1. Au5Ag2Cu [I4/mmm, no. 139], (100) facet, slab thickness = 8.0 Å: DFT (PBEsol) density of states within about 0.2 eV of the Fermi energy 0.317 states/eV per atom
2. MgCuGa [P-62m]: DFT (PBEsol) density of states within about 0.2 eV of the Fermi energy 0.334 states/eV per atom
3. InSb2Se, two-dimensional crystal, bilayer, 0° twist, Sb atop Sb: rVV10 density of states within about 0.2 eV of the Fermi energy 0.391 states/eV per atom, adhesion energy between the two layers 0.645 J m-2
4. La2InSi [Amm2, no. 38]: TPSS density of states within about 0.2 eV of the Fermi energy 1.019 states/eV per atom, avg. Fermi velocity vF 2.258 10⁵ m/s
5. HfZrZn2 [P4/mmm, no. 123]: DFT (r2SCAN) density of states within about 0.2 eV of the Fermi energy 0.247 states/eV per atom, avg. Fermi velocity vF 3.474 10⁵ m/s, direction-averaged ρλ 45.33 10⁻¹⁶ Ω m²
6. Ti3PtN [Pm-3m, no. 221], constrained to the Cr3PtN lattice: DFT (r2SCAN) density of states within about 0.2 eV of the Fermi energy 0.537 states/eV per atom
7. In2GeS4 [I-4m2, no. 119]: DFT (PBEsol) density of states within about 0.2 eV of the Fermi energy 0.172 states/eV per atom
8. C54 titanium disilicide: hybrid DFT (HSE06) density of states within about 0.2 eV of the Fermi energy 0.267 states/eV per atom
9. NbPS [Immm, no. 71]: optB88-vdW density of states within about 0.2 eV of the Fermi energy 0.655 states/eV per atom
10. PdMn3B2 [Fmm2, no. 42]: optB86b-vdW density of states within about 0.2 eV of the Fermi energy 0.812 states/eV per atom, spin polarization near the Fermi level 9.16 %, maximum local spin moment 2.725 μ_B
11. IrPdGe4 [P4/mmm]: LDA (VWN) density of states within about 0.2 eV of the Fermi energy 0.317 states/eV per atom
12. A15 Cr3Pt: optB86b-vdW density of states within about 0.2 eV of the Fermi energy 1.530 states/eV per atom
13. Mg4RhPd2Au [R-3m, no. 166]: hybrid DFT (HSE06) density of states within about 0.2 eV of the Fermi energy 0.371 states/eV per atom
14. Nb2Pt5Al [Pmmm, no. 47]: DFT (PBEsol) density of states within about 0.2 eV of the Fermi energy 0.991 states/eV per atom
15. Pt5Zn3 [Cmmm, no. 65], ε_[001] = +2%, uniaxial: hybrid DFT (HSE06) density of states within about 0.2 eV of the Fermi energy 0.356 states/eV per atom
16. Y2HfAs3 [P-3m1, no. 164], constrained to the Y2HfP3 lattice: hybrid DFT (HSE06) density of states within about 0.2 eV of the Fermi energy 0.217 states/eV per atom
17. HfTiBi [Pnma], (010) surface, 7.6 Å film: rev-vdW-DF2 density of states within about 0.2 eV of the Fermi energy 1.251 states/eV per atom
18. Heusler MnCo2Si, (001) plane strained biaxially by +0.5%: DFT-LDA density of states within about 0.2 eV of the Fermi energy 0.353 states/eV per atom, avg. Fermi velocity vF 4.522 10⁵ m/s, spin polarization near the Fermi level 74.49 %, maximum local spin moment 2.820 μ_B; vs observed: unstrained MnCo2Si (Heusler, Fm-3m): ordered moment 3.57 μB (for Mn)
19. Y2FeZnC [P4/mmm, no. 123], ε_[110] = +2.4%, uniaxial: hybrid DFT (HSE06) density of states within about 0.2 eV of the Fermi energy 0.328 states/eV per atom, strain-induced change in total energy 3.648 meV atom⁻¹, uniaxial tensile stress (negative in compression) 2.801 GPa
20. Ag2Zn5Al [I4/mmm, no. 139], I4/mmm before relaxation: r2SCAN-L density of states within about 0.2 eV of the Fermi energy 0.312 states/eV per atom
21. YZrSn [P4/nmm], on the lattice of YZrBi: DFT-LDA density of states within about 0.2 eV of the Fermi energy 0.869 states/eV per atom
22. MnP-type palladium monogermanide [Pnma, no. 62], under 7.5 GPa: MS2 density of states within about 0.2 eV of the Fermi energy 0.227 states/eV per atom
23. LiRuPb2O6 [R3]: MS-B86bl density of states within about 0.2 eV of the Fermi energy 0.220 states/eV per atom, spin polarization near the Fermi level -5.19 %, maximum local spin moment 1.248 μ_B
24. Cu6Sn [R-3m, no. 166]: MS0 density of states within about 0.2 eV of the Fermi energy 0.292 states/eV per atom
25. MnIrCoPb [F-43m, no. 216], constrained to the MnIrCoGe lattice: HSE12s density of states within about 0.2 eV of the Fermi energy 0.289 states/eV per atom, spin polarization near the Fermi level 1.48 %, maximum local spin moment 4.116 μ_B
26. VRu2Zn [Fm-3m, no. 225], (110) facet, slab thickness = 4.2 Å: hybrid DFT (HSE06) density of states within about 0.2 eV of the Fermi energy 0.614 states/eV per atom
27. VMoPd8 [P4/m]: DFT (r2SCAN) density of states within about 0.2 eV of the Fermi energy 0.825 states/eV per atom, Voigt–Reuss–Hill shear modulus 76.84 GPa, VRH-averaged elastic modulus E 205.5 GPa, elastic stiffness coefficient c11 295.1 GPa, elastic stiffness coefficient c12 142.8 GPa, elastic stiffness coefficient c13 185.6 GPa
28. TiZn6 [R-3m]: r2SCAN+rVV10 density of states within about 0.2 eV of the Fermi energy 0.433 states/eV per atom
29. Ti4C2SSe [P-6m2, no. 187], (11-20) facet, slab thickness = 6.4 Å: DFT-LDA density of states within about 0.2 eV of the Fermi energy 0.613 states/eV per atom
30. CaAg2GeO4 [I222, no. 23], constrained to the SrAg2GeO4 lattice: DFT-LDA density of states within about 0.2 eV of the Fermi energy 0.057 states/eV per atom
31. niobium gallium carbide MAX phase, +1.5% biaxial strain in (0001), no Poisson relaxation: hybrid DFT (HSE06) density of states within about 0.2 eV of the Fermi energy 0.353 states/eV per atom, strain-induced change in total energy 8.289 meV atom⁻¹, mean in-plane stress σ∥ (positive = tensile) 5.691 GPa
32. Pt3CuAl6 [P3m1, no. 156], (11-20) facet, slab thickness = 8.4 Å: r2SCAN+SOC (remark: doubtful) density of states within about 0.2 eV of the Fermi energy 0.332 states/eV per atom